{"formula": "tetragonal FeIn3", "sg": "P4_2/mnm", "xc": "r2SCAN", "μ_Fe [μB]": 2.36}
{"formula": "cubic HfGa12", "sg": "Im-3", "xc": "r2SCAN", "average volume per atom [Å³/atom]": 17.7}
{"formula": "L12 FePd3", "case": "at 7.5 GPa", "expt.": "FePd3 (cP4, L1_2 type, Pm-3m) at ambient pressure: a = 3.851 Å", "xc": "r2SCAN", "lattice parameter a [angstrom]": 3.814, "density [g/cc]": 11.23, "average nearest-neighbor distance [angstrom]": 2.697, "shortest Pd–X distance (X in the first shell) [angstrom]": 2.697, "longest center-to-vertex distance in the Pd coordination polyhedron [angstrom]": 2.697, "(V − V0)/V0 [%]": -3.592}
{"formula": "orthorhombic Cu2HgSnSe4", "sg": "Pmn2_1", "case": "at 300 K", "xc": "r²SCAN+rVV10", "50% quantile of the κL-weighted phonon frequency distribution for a 100 nm grain size [cm-1]": 34, "90% quantile of the κL-weighted phonon frequency distribution for a 100 nm grain size [cm-1]": 94}
{"formula": "monoclinic Mg5SnBr12", "sg": "C2/m", "xc": "r²SCAN+rVV10", "EFG Vzz (Sn) [×10²¹ V/m²]": 1.93, "asymmetry parameter of the electric field gradient at Sn": 0.01}
{"formula": "K2GdF5", "sg": "Pnma", "xc": "r2SCAN", "EFG Vzz (K) [×10²¹ V/m²]": 1.30, "asymmetry parameter of the electric field gradient at K": 0.96, "modulus of the potassium nuclear quadrupole coupling e²Qq/h [MHz]": 1.89, "highest-frequency K NQR line [MHz]": 1.08, "EFG Vzz (Gd) [×10²¹ V/m²]": -10.7, "asymmetry parameter of the electric field gradient at Gd": 0.49}
{"formula": "tetragonal NaLi3SiO4", "sg": "I4_1/a", "case": "Fe substituting for Li, site 16f at 0.0 0.39 0.32", "xc": "r²SCAN with HSE06 band edges", "zero-phonon transition energy for electron capture by the q = +2 defect [eV]": 4.42, "lattice reorganization energy λ (e⁻ capture, initial q = +2) [eV]": 1.33, "avg. phonon energy (e⁻ capture at q = +2) [meV]": 77, "Huang–Rhys factor S (lower bound, electron capture, q = +2)": 17.3, "classical electron capture barrier for charge state +2 [eV]": 1.80, "emission peak energy for radiative electron capture in charge state +2 [eV]": 3.09}
{"formula": "tetragonal Sr2Y", "sg": "I4/mmm", "xc": "LDA", "remark": "doubtful: it includes the strain energy of another functional's geometry", "E_f [eV atom⁻¹]": 0.19}
{"formula": "rhombohedral PdPt4S8", "sg": "R-3m", "xc": "r2SCAN", "average QTAIM atomic volume of Pd [Å^3]": 17.2, "average QTAIM atomic volume of Pt [Å^3]": 16.0, "average QTAIM atomic volume of S [Å^3]": 21.8}
{"formula": "orthorhombic Y2NiAuAl4", "sg": "Amm2", "xc": "r2SCAN", "electron occupation of the 3p subshell per aluminum atom": 2.3, "mean energy of the filled aluminum 3p states measured from the Fermi level [eV]": -3.11}
{"formula": "trigonal Ba14Ir3Au6", "sg": "P3m1", "xc": "r2SCAN", "ωp [eV]": 1.26, "r.m.s. Fermi speed [×10⁵ m/s]": 1.91, "ħω_p,min [eV]": 1.18, "highest plasma frequency ωp in any direction [eV]": 1.30}
{"formula": "monoclinic Tl2Cu2ZrTe4", "sg": "C2/m", "xc": "r²SCAN+rVV10", "computed band-gap energy [eV]": 0.00}
{"formula": "tetragonal Ag3PaF8", "sg": "I4/mmm", "xc": "r2SCAN", "distance to the convex hull [meV atom⁻¹]": 2, "atomisation energy per atom [eV atom⁻¹]": 4.47, "density [g/cc]": 6.48, "formation energy per atom including spin-orbit coupling [eV atom⁻¹]": -2.643}
{"formula": "GdBr2F", "sg": "P63/mmc", "xc": "r²SCAN+rVV10", "E_exf [meV/Å^2]": 12.7, "E_exf [meV atom⁻¹]": 44, "depth of the monolayer valence band maximum below the vacuum level [eV]": 7.89, "monolayer electron affinity [eV]": 4.36}
{"formula": "cubic ScPtAs", "sg": "F-43m", "xc": "r2SCAN", "bulk modulus K [GPa]": 130}
{"formula": "Ba3In2As4", "sg": "C2/c", "xc": "r²SCAN+rVV10", "rms displacement u_rms of Ba along [100] at T = 298 K [angstrom]": 0.114, "b-axis RMS displacement of Ba at 298 K [angstrom]": 0.109, "u_rms of Ba along c at 298 K [angstrom]": 0.141, "rms displacement u_rms of In along [100] at T = 298 K [angstrom]": 0.105, "b-axis RMS displacement of In at 298 K [angstrom]": 0.097, "u_rms of In along c at 298 K [angstrom]": 0.110}
{"formula": "tetragonal MgGaAlSe4", "sg": "I-4", "xc": "HSE06", "computed smallest valence-to-conduction band separation at the same k-point [eV]": 3.27, "computed fundamental gap including spin–orbit effects [eV]": 3.13, "computed lowest direct bandgap including spin-orbit interaction [eV]": 3.13}
{"formula": "YPt3Sn", "sg": "I4mm", "xc": "r2SCAN", "bulk modulus K [GPa]": 120}
{"formula": "AgAlS0.208Se1.792", "sg": "I-42d", "case": "statistically disordered mixed crystal", "xc": "HSE06", "computed fundamental gap including spin–orbit effects [eV]": 2.34, "computed band gap bowing parameter [eV]": 0.27}
{"formula": "NbPt3", "sg": "Pmmn", "case": "+1% biaxial strain in the (100) plane, other dimensions held", "xc": "TM", "DOS within ~0.2 eV of EF [states/eV per atom]": 0.610}
{"formula": "monoclinic MoMn2P12", "sg": "C2/c", "xc": "HSE06", "computed band-gap energy [eV]": 0.77}
{"formula": "orthorhombic GaAlP2S8", "sg": "P222", "case": "electrons in the conduction band", "xc": "HSE06 + SOC", "peak τ-scaled power factor σS²/τ at 300 K [×10¹⁰ W/(m K² s)]": 13, "peak τ-scaled power factor σS²/τ at 600 K [×10¹⁰ W/(m K² s)]": 18, "peak τ-scaled power factor σS²/τ at 900 K [×10¹⁰ W/(m K² s)]": 23}
{"formula": "tetragonal BaPd2P4(211) slab", "sg": "I4/mmm", "case": "terminated by PdP over P", "xc": "r2SCAN", "direction-averaged surface stress (tensile positive) [N/m]": -0.4}
{"formula": "Ta2WTe2Se4", "sg": "P3m1", "xc": "HSE06", "computed band-gap energy [eV]": 0.00}
{"formula": "orthorhombic K2HfSe3", "sg": "Cmcm", "xc": "HSE06", "computed smallest valence-to-conduction band separation at the same k-point [eV]": 2.16, "computed fundamental gap including spin–orbit effects [eV]": 2.14, "computed lowest direct bandgap including spin-orbit interaction [eV]": 2.14}
{"formula": "Sc3Se2S2", "sg": "C2/m", "case": "(201) surface, ending in Se over Sc", "xc": "r2SCAN", "E_vac − EF [eV]": 4.06}
{"formula": "orthorhombic CaAg5Sn2", "sg": "Immm", "xc": "r2SCAN", "interband contribution to ε2 at 3 eV": 9.4, "interband contribution to ε2 at 5 eV": 4.9}
{"formula": "tetragonal Th4CmO10", "sg": "I4/mmm", "xc": "HSE06", "computed smallest valence-to-conduction band separation at the same k-point [eV]": 1.23, "computed fundamental gap including spin–orbit effects [eV]": 1.26}
{"formula": "orthorhombic Ba2PdO3", "sg": "Immm", "xc": "r²SCAN+rVV10", "crystal elongation from the Wulff construction": 1.07, "equilibrium morphology flatness": 1.39, "fraction of the Wulff shape covered by the predominant {hkl} family [%]": 42, "Wulff-shape surface energy Σγ_hkl A_hkl/ΣA_hkl [J/m^2]": 0.90, "ΔEf (5 nm particle) [eV atom⁻¹]": -2.128, "equilibrium crystal shape (ECS) sphericity Ψ": 0.871}
{"formula": "tetragonal ScSi", "sg": "I4_1/amd", "case": "no spin", "expt.": "ScSi (Cmcm): density 3.363 g/cm³ (X-ray)", "xc": "r2SCAN", "density [g/cc]": 3.36, "atomisation energy per atom [eV atom⁻¹]": 5.19, "density of states at the Fermi energy [per eV per atom]": 0.642}
{"formula": "trigonal BaCe2Se3", "sg": "P-3m1", "xc": "r²SCAN+rVV10", "electron occupation of the 5p subshell per barium atom": 6.0, "mean energy of the filled barium 5p states measured from the Fermi level [eV]": -14.40, "electron occupation of the 5d subshell per cerium atom": 2.0, "electron occupation of the 4f subshell per cerium atom": 1.3, "mean energy of the filled cerium 4f states measured from the Fermi level [eV]": -0.65, "electron occupation of the 4p subshell per selenium atom": 4.8}
{"formula": "monoclinic Cd3HgSe3Te", "sg": "Cm", "xc": "LDA", "E_f [eV atom⁻¹]": -0.34}